Computed values

According to r²SCAN+rVV10, Hf₂₈.₃Zr₅O₆₆.₇ glass (remark: a learned potential made the glass) has a glass-limit thermal conductivity at room temperature from Cahill's formula of 0.95 W m-1 K-1, a κ_min (Cahill-Pohl, high-T limit) of 1.1 W m-1 K-1, a speed of sound (longitudinal) of 5.00 km/s and a shear-wave velocity V_S of 2.57 km/s.
At the DFT (r2SCAN) level, LuAuAl (P-62m) shows an electronic density of states N(E_F) with SO coupling of 0.46 per eV per atom.